Simulation summary

Ge33.33O66.67 glass, S_O, mean across sites / r²SCAN (remark: the same calculation in HSE06 failed its lab check; a learned potential made the glass) / (+2/+1) double donor level above the valence band 1.18 eV / (+1/0) donor level above the valence band 0.40 eV / acceptor ionization energy (0/-1) 4.76 eV / (+2/0) transition level above the valence band 0.79 eV
Sr(NO3)2 [Pa-3], Na_Sr / r²SCAN with HSE06 band edges (remark: further charges may be stable) / acceptor ionization energy (0/-1) 2.24 eV / (0/-1) acceptor level below the conduction band 3.64 eV
4H-SiC, K_Si, at (0, 0, 0), Wyckoff 2a / HSE06 / (-2/-3) triple acceptor level above the valence band 2.45 eV / (-2/-3) triple acceptor level below the conduction band 0.69 eV
magnesium nitride (Mg3N2) [Ia-3], P_N, at (0, 0, 0), Wyckoff 8a / DD-RSH-CAM / (+2/+1) double donor level above the valence band 0.35 eV / (+2/+1) double donor level below the conduction band 3.00 eV / (+1/0) donor level above the valence band 0.93 eV / donor ionization energy (+1/0) 2.42 eV
Sn2P2Se6 [P2_1/c], Cl_Se, atomic position 4e: 0.1, 0.19, 0.94 / r²SCAN+rVV10 with HSE06 band edges (remark: further charges may be stable) / (+1/-1) transition level above the valence band 0.93 eV / (+1/-1) transition level below the conduction band 0.78 eV
hexagonal GaN, nearest-neighbor Al_Ga–N_i pair / HSE06 / acceptor ionization energy (0/-1) 2.43 eV / (0/-1) acceptor level below the conduction band 0.77 eV
chalcopyrite-type CuPN2, C_N / HSE06 / acceptor ionization energy (0/-1) 1.19 eV / (0/-1) acceptor level below the conduction band 2.10 eV
amorphous InGaZnO4, Si on O's site, mean over sites / HSE06 (remark: this method failed its lab check; a learned potential made the glass; only 1 of 6 sites gave a value) / (-1/-2) double acceptor level above the valence band 2.73 eV / (-1/-2) double acceptor level below the conduction band -0.03 eV
chalcopyrite BeSiN2, V_N / DD-RSH-CAM (remark: further charges may be stable) / (+3/+1) transition level above the valence band 1.43 eV / (+3/+1) transition level below the conduction band 4.38 eV / (+1/0) donor level above the valence band 5.23 eV / donor ionization energy (+1/0) 0.57 eV / acceptor ionization energy (0/-1) 5.61 eV / (0/-1) acceptor level below the conduction band 0.20 eV
PdSeO3 [C2/m], F_O, on the 8j site with fractional coordinates 0.22, 0.31, 0.71 / HSE06 / (+1/0) donor level above the valence band 1.34 eV / donor ionization energy (+1/0) 0.85 eV
indium titanium oxide (In2Ti2O7) [C2/m], V_Ti / r²SCAN with HSE06 band edges (remark: further charges may be stable) / (+3/+2) triple donor level above the valence band 1.37 eV / (+3/+2) triple donor level below the conduction band 3.50 eV / (+2/+1) double donor level above the valence band 1.44 eV / (+2/+1) double donor level below the conduction band 3.43 eV / (+1/0) donor level above the valence band 2.22 eV / donor ionization energy (+1/0) 2.64 eV
zinc tantalum nitride (Zn2TaN3) [Cmc2_1], O_N, site multiplicity 8, Wyckoff letter b, coordinates 0.16, 0.17, 0.38 / HSE06 (remark: further charges may be stable) / (+1/-1) transition level above the valence band 3.32 eV / (+1/-1) transition level below the conduction band 0.17 eV
lanthanum zinc aluminum sulfide (La3ZnAlS7) [P6_3], N_S, on the 2b lattice site, (x, y, z) = (1/3, 2/3, 0.78) / DD-RSH-CAM / (+3/0) transition level above the valence band 0.65 eV / (+3/0) transition level below the conduction band 3.04 eV / acceptor ionization energy (0/-1) 0.94 eV / (0/-1) acceptor level below the conduction band 2.74 eV
orthorhombic-I HfO2 [Pbca], Sc_Hf / HSE06 / (+1/-1) transition level above the valence band 1.06 eV / (+1/-1) transition level below the conduction band 4.91 eV
KTaP2O6(P2O7) [P212121], N on O's site, site 4a at 0.01 0.27 0.51 / HSE06 / acceptor ionization energy (0/-1) 2.04 eV / (0/-1) acceptor level below the conduction band 3.40 eV
tetragonal scheelite BiVO4 [I41/a], interstitial Bi / r²SCAN with HSE06 band edges / (+3/+2) triple donor level above the valence band 2.54 eV / (+3/+2) triple donor level below the conduction band 0.75 eV